r2SCAN meta-GGA gives pentavanadium octasulfide (C2/m) (at 600 K) a median free path (heat carriers) of 20 nm, a median speed (heat carriers) of 3.4 km/s and a median lifetime (heat carriers) of 5.3 ps. r2SCAN+rVV10 predicts that Ga2AgLiTe4 (I-4) (at 300 K) has a median free path (heat carriers) of 70 nm, a median speed (heat carriers) of 1.4 km/s and a median lifetime (heat carriers) of 41 ps. r2SCAN+U gives NiMgSiO4 (Pnma) (at 600 K) a median free path (heat carriers) of 16 nm, a median speed (heat carriers) of 4.2 km/s and a median lifetime (heat carriers) of 3.7 ps. r2SCAN meta-GGA predicts that CaHfV2O8 (I-4m2) (at 600 K) has a median free path (heat carriers) of 6.8 nm, a median speed (heat carriers) of 3.0 km/s and a median lifetime (heat carriers) of 2.1 ps. r2SCAN meta-GGA gives SnGeO4 (I41md) (at 600 K) a median free path (heat carriers) of 19 nm, a median speed (heat carriers) of 3.9 km/s and a median lifetime (heat carriers) of 4.4 ps. r2SCAN+U predicts that PdFe2MgO6 (R3) (at 300 K) has a median free path (heat carriers) of 68 nm, a median speed (heat carriers) of 3.9 km/s and a median lifetime (heat carriers) of 16 ps. r2SCAN meta-GGA predicts that Sc4Au3LaO12 (Im-3) (at 600 K) has a median free path (heat carriers) of 43 nm, a median speed (heat carriers) of 3.2 km/s and a median lifetime (heat carriers) of 15 ps. r2SCAN meta-GGA gives magnesium sulfide (R3m) (at 300 K) a median free path (heat carriers) of 67 nm, a median speed (heat carriers) of 3.3 km/s and a median lifetime (heat carriers) of 18 ps. r2SCAN meta-GGA gives CaFe2O4-type Gd2BaO4 (at 600 K) a median free path (heat carriers) of 12 nm, a median speed (heat carriers) of 2.4 km/s and a median lifetime (heat carriers) of 4.7 ps. r2SCAN+rVV10 predicts that NaKSe (Pnma) (at 300 K) has a median free path (heat carriers) of 15 nm, a median speed (heat carriers) of 2.0 km/s and a median lifetime (heat carriers) of 7.8 ps. r2SCAN meta-GGA predicts that Zr2Se (Pnnm) (at 300 K) has a median free path (heat carriers) of 28 nm, a median speed (heat carriers) of 2.4 km/s and a median lifetime (heat carriers) of 12 ps. r2SCAN meta-GGA predicts that monoclinic WCaSr2O6 (at 300 K) has a median free path (heat carriers) of 28 nm, a median speed (heat carriers) of 2.9 km/s and a median lifetime (heat carriers) of 8.0 ps. r2SCAN meta-GGA predicts that triclinic Ca2P2O7·2H2O (at 300 K) has a median free path (heat carriers) of 17 nm, a median speed (heat carriers) of 3.1 km/s and a median lifetime (heat carriers) of 4.5 ps. r2SCAN meta-GGA gives scandium(III) sulfide (Fddd) (at 300 K) a median free path (heat carriers) of 57 nm, a median speed (heat carriers) of 3.3 km/s and a median lifetime (heat carriers) of 13 ps. r2SCAN meta-GGA predicts that TlNaCs2F6 (Fm-3m) (at 300 K) has a median free path (heat carriers) of 12 nm, a median speed (heat carriers) of 1.8 km/s and a median lifetime (heat carriers) of 6.0 ps. r2SCAN+U predicts that ScFeBa2O6 (Fm-3m) (at 300 K) has a median free path (heat carriers) of 59 nm, a median speed (heat carriers) of 3.4 km/s and a median lifetime (heat carriers) of 14 ps.